Simulation summary

r2SCAN+rVV10 gives I2 Se2 Ti1 V1 [Imm2] an effective mass of electrons of 8.20 mₑ.
DFT (r2SCAN) gives SrBO3 [P1] a computed bandgap of 4.45 eV.
r2SCAN+rVV10 gives Pb1 S2 Sn1 [Pm] a formation energy per atom of -0.65 eV atom⁻¹.
DFT (PBEsol) predicts that Hf1 Ni1 Si2 [Pmn2₁] (in the NiPtSi₂ lattice) has an electronic density of states near the Fermi level (within about 0.2 eV) of 0.304 states/eV per atom.
DFT (r2SCAN) gives Ga2 S2 Se1 [Cc] an energy above the ground-state hull of 13 meV atom⁻¹, an energy of cohesion of 3.59 eV atom⁻¹ and a crystal density of 4.08 g/cm3.
r2SCAN + SOC gives electron carriers in tetragonal strontium molybdate(VI) a maximum PF/τ at 300 K of 6.5 ×10¹⁰ W/(m K² s), a maximum PF/τ at 600 K of 14 ×10¹⁰ W/(m K² s) and a maximum PF/τ at 900 K of 17 ×10¹⁰ W/(m K² s).
r2SCAN+U gives Ba1 F5 Ni1 [P2₁2₁2₁] a specific heat at constant volume at 298 K of 0.507 J/(g K).
DFT (r2SCAN) gives W2Mn2Fe2GaAl [P-4m2] a largest spin magnetic moment in an atom-centered sphere of 2.46 μB, an average spin splitting in the highest 1 eV of occupied states of 0.018 eV, an average spin splitting in the lowest 1 eV of unoccupied states of 0.020 eV and an energy of the lowest competing magnetic order relative to the lowest altermagnetic order of 1.0 meV per magnetic atom.
r2SCAN's bands fitted to HSE06's (with spin-orbit coupling) gives Hg1 Sn1 Te4 Zn1 [I4̄] (temperature: 600, bands: hse06, carriers: electrons, doping: 19) an electronic band gap used (HSE06 hybrid functional, spin-orbit effects included) of 0.92 eV.
DFT (LDA) predicts that fcc palladium has an electronic density of states near the Fermi level (within about 0.2 eV) of 2.207 states/eV per atom and a mean magnitude of the group velocity on the Fermi surface of 3.006 10⁵ m/s.
PET-OMat-S (machine-learned potential) predicts that B4 Hf1 Y1 [P6/mmm] has a minimum optical phonon frequency ω_min at the Γ point (imaginary modes negative) of 166.1 cm⁻¹.
DFT (r2SCAN) predicts that Ni2 Sn2 Y1 [I4/mmm] has a product of resistivity and electron mean free path along the least favourable axis of 13.1 ×10⁻¹⁶ Ω m².
r2SCAN+rVV10 predicts that Ba2NF [R-3m] has a net magnetic moment μ of 0.00 μB per atom.
r2SCAN+rVV10 with HSE06 band edges predicts that the point defect V_Ra in Ra2 Se3 Sr1 [P3̄m1] has a (2−/−) thermodynamic transition level above the valence band edge of 0.98 eV and a (2−/−) thermodynamic transition level below the conduction band edge of 1.98 eV.
r2SCAN + SOC gives holes in Sr4RhTaO8 [Cmmm] a maximum PF/τ at 300 K of 10 ×10¹⁰ W/(m K² s), a maximum PF/τ at 600 K of 15 ×10¹⁰ W/(m K² s) and a maximum PF/τ at 900 K of 16 ×10¹⁰ W/(m K² s).
r2SCAN, with independent particles gives Cu1 Os8 Re5 [P6̄m2] an extinction coefficient κ of the film at a wavelength of 365 nm of 4.14 and a film n at 365 nm of 4.06.
r2SCAN+rVV10, with independent particles predicts that LiFeP [P4/nmm] has an extinction coefficient κ of the film at a wavelength of 365 nm of 1.79 and a film n at 365 nm of 2.06.
MS1 gives Cd3 Mn1 S3 Se1 [Amm2] ((001)-plane biaxial strain: +2%, cell clamped out of plane) a maximum local spin moment of 4.449 μB.
r2SCAN + SOC gives electrons in AgGeF5 [C2/c] a Seebeck coefficient S at T = 900 K and doping concentration 1e+18 cm⁻³ of -560 μV/K, a Seebeck coefficient S at T = 900 K and doping concentration 1e+19 cm⁻³ of -363 μV/K and a Seebeck coefficient S at T = 900 K and doping concentration 1e+20 cm⁻³ of -177 μV/K.
DFT (r2SCAN) gives Sr6GaN5 [P63/mcm] an average linear thermal expansion coefficient at 300 K of 12.1 ppm/°C, an average linear thermal expansion coefficient between 300 and 1000 K of 13.1 ppm/°C, a direction-averaged linear thermal expansivity at 300 K from a full quasi-harmonic calculation of 12.8 ppm/°C, a Grüneisen parameter γ at 300 K of 1.36, a (∂P/∂T)_V at 300 K of 2.4 MPa/K and a ΔVZP/V_static of 0.62 % of volume.
r2SCAN+rVV10 gives Ba1 Cu1 N1 [P4₂/mmc] a G of 36 GPa and an E of 94 GPa.
DFT (PBEsol) predicts that the (120) surface of Nb2AsP [Pmn21] has a work function φ of 4.24 eV.
r2SCAN+rVV10 with HSE06 band edges predicts that La vacancy in LaAs2 [P21/c] (in the growth that favours it most) (remark: further charges may be stable) has a formation energy (charge -2, Fermi level at VBM) of 2.92 eV and a formation energy (charge -3, Fermi level at VBM) of 3.06 eV.
r2SCAN+rVV10 predicts that Ag2MgSnTe4 [I-42m] (at 300 K) has a median free path of the heat carriers of 26 nm, a median vg of heat-carrying phonons of 1.3 km s⁻¹ and a median lifetime of the phonons responsible for heat conduction of 15 ps.
DFT (r2SCAN) gives ordered In₀.₅Al₀.₅F₂ [P4/mmm] a principal EFG component Vzz at the In site of 2.16 ×10²¹ V/m², an In quadrupolar asymmetry parameter ηQ of 0.00, an absolute value of the nuclear quadrupole coupling constant of indium of 40.3 MHz, an In NQR frequency ν_NQR (highest line) of 6.71 MHz, a principal EFG component Vzz at the Al site of -2.13 ×10²¹ V/m² and an Al quadrupolar asymmetry parameter ηQ of 0.00.
r2SCAN+rVV10 shifted to the HSE06 gap gives C₇H₁₁NOS [P1̄] a n(589 nm) at 34° from c of 1.69, a 589 nm refractive index along an indicatrix axis inclined at 35° to a of 1.73 and an index of refraction at 5° to the b-axis for a wavelength of 589 nm of 1.77.
hybrid DFT (HSE06) gives HfZr2PdNi3P4 [Pm] a computed bandgap of 0.00 eV.
DFT (r2SCAN) predicts that Ir1 Zr2 [I4/mcm] has an Im ε_inter at ħω = 3 eV of 15 and an Im ε_inter at ħω = 5 eV of 12.
DFT (r2SCAN) predicts that Ga2 Mg2 Y1 [I4/mmm] has a g(EF) of 0.31 per eV per atom.
DFT (PBEsol) gives Au1 La2 Ni2 [Cmmm] an electronic density of states near the Fermi level (within about 0.2 eV) of 0.760 states/eV per atom.
DFT (r2SCAN) predicts that LaIr4B4 [P42/n] has a number of 2p electrons per boron atom in filled states of 2.4 and a centroid of the occupied B 2p PDOS (EF = 0) of -5.24 eV.
BLYP predicts that YDS (Y₂Si₂O₇) [Fd3̄m] (uniaxial strain ε = +1% along [110]) (remark: doubtful) has a hole eff. mass (directional harmonic avg.) of 1.584 mₑ.